First-principles data

We ran r2SCAN on Ga2O4Sr (P2_1/c) and found that its mean on site force constant (Sr) is 106 N/m, its mean on site force constant (Ga) is 381 N/m and its mean on site force constant (O) is 231 N/m.
We ran r2SCAN on CuMgSe3Y (P2_1/m) and found that its mean on site force constant (Y) is 104 N/m, its mean on site force constant (Cu) is 70 N/m, its mean on site force constant (Mg) is 62 N/m and its mean on site force constant (Se) is 100 N/m.
When Cl6Cs2NaTb (Fm-3m) is calculated with r2SCAN+rVV10, the mean on site force constant (Cs) is 18 N/m, the mean on site force constant (Na) is 47 N/m, the mean on site force constant (Tb) is 183 N/m and the mean on site force constant (Cl) is 56 N/m.
When O14RhSi2Sr8 (C2) is calculated with r2SCAN, the mean on site force constant (Sr) is 122 N/m, the mean on site force constant (Rh) is 510 N/m, the mean on site force constant (Si) is 750 N/m and the mean on site force constant (O) is 207 N/m.
We ran r2SCAN on La4MnOSe6 (P6_3mc) and found that its mean on site force constant (La) is 114 N/m, its mean on site force constant (Mn) is 56 N/m, its mean on site force constant (O) is 105 N/m and its mean on site force constant (Se) is 83 N/m.
When CuF3 (R-3c) is calculated with r2SCAN, the mean on site force constant (Cu) is 378 N/m and the mean on site force constant (F) is 141 N/m.
When Ba2SnBiAs (P21/m) is calculated with r2SCAN+rVV10, the mean on site force constant (Ba) is 56 N/m, the mean on site force constant (Sn) is 104 N/m, the mean on site force constant (Bi) is 57 N/m and the mean on site force constant (As) is 93 N/m.
When PRuS (P2_1/c) is calculated with r2SCAN, the mean on site force constant (Ru) is 353 N/m, the mean on site force constant (P) is 225 N/m and the mean on site force constant (S) is 252 N/m.
When C12H12N2O6 (P-1) is calculated with r2SCAN+rVV10, the mean on site force constant (C) is 832 N/m, the mean on site force constant (H) is 225 N/m, the mean on site force constant (O) is 462 N/m and the mean on site force constant (N) is 833 N/m.
When GeKNaO3 (Pna2_1) is calculated with r2SCAN, the mean on site force constant (K) is 39 N/m, the mean on site force constant (Na) is 63 N/m, the mean on site force constant (Ge) is 585 N/m and the mean on site force constant (O) is 230 N/m.
We ran r2SCAN on Cr3GaSe8Ti (R3m) and found that its mean on site force constant (Ga) is 139 N/m, its mean on site force constant (Cr) is 164 N/m, its mean on site force constant (Ti) is 180 N/m and its mean on site force constant (Se) is 131 N/m.
When AlF6Fe (R-3) is calculated with r2SCAN+U, the mean on site force constant (Fe) is 343 N/m, the mean on site force constant (Al) is 372 N/m and the mean on site force constant (F) is 156 N/m.
We ran r2SCAN on CClLa2N3 (Cmmm) and found that its mean on site force constant (La) is 182 N/m, its mean on site force constant (C) is 865 N/m, its mean on site force constant (N) is 377 N/m and its mean on site force constant (Cl) is 38 N/m.
We ran r2SCAN+U on F6Fe4O (P4_2/nmc) and found that its mean on site force constant (Fe) is 155 N/m, its mean on site force constant (O) is 185 N/m and its mean on site force constant (F) is 100 N/m.
When CdBeSe2 (I-42d) is calculated with r2SCAN, the mean on site force constant (Cd) is 92 N/m, the mean on site force constant (Be) is 106 N/m and the mean on site force constant (Se) is 139 N/m.
We ran r2SCAN on hP12-WB2 (P63/mmc) and found that its mean on site force constant (W) is 336 N/m and its mean on site force constant (B) is 272 N/m.
We ran r2SCAN+U on CaLaFeTaO6 (Pc) and found that its mean on site force constant (Ca) is 106 N/m, its mean on site force constant (La) is 188 N/m, its mean on site force constant (Fe) is 156 N/m, its mean on site force constant (Ta) is 498 N/m and its mean on site force constant (O) is 180 N/m.
We ran r2SCAN on Ag2GeO6Sc2 (C2/m) and found that its mean on site force constant (Ag) is 125 N/m, its mean on site force constant (Sc) is 255 N/m, its mean on site force constant (Ge) is 384 N/m and its mean on site force constant (O) is 213 N/m.
We ran r2SCAN+rVV10 on Mo2TeSe3 (P-6m2) and found that its mean on site force constant (Mo) is 322 N/m, its mean on site force constant (Te) is 181 N/m and its mean on site force constant (Se) is 180 N/m.
We ran r2SCAN on ClCrO3Rb (P2_1/c) and found that its mean on site force constant (Rb) is 31 N/m, its mean on site force constant (Cr) is 953 N/m, its mean on site force constant (Cl) is 93 N/m and its mean on site force constant (O) is 286 N/m.
We ran r2SCAN on TiCoBi (F-43m) and found that its mean on site force constant (Ti) is 141 N/m, its mean on site force constant (Co) is 171 N/m and its mean on site force constant (Bi) is 204 N/m.
We ran r2SCAN on BaCuF8Sr2 (P-1) and found that its mean on site force constant (Ba) is 136 N/m, its mean on site force constant (Sr) is 126 N/m, its mean on site force constant (Cu) is 242 N/m and its mean on site force constant (F) is 83 N/m.
We ran r2SCAN+rVV10 on C7H3N2NaO6 (P3_121) and found that its mean on site force constant (Na) is 61 N/m, its mean on site force constant (C) is 792 N/m, its mean on site force constant (O) is 415 N/m, its mean on site force constant (N) is 908 N/m and its mean on site force constant (H) is 231 N/m.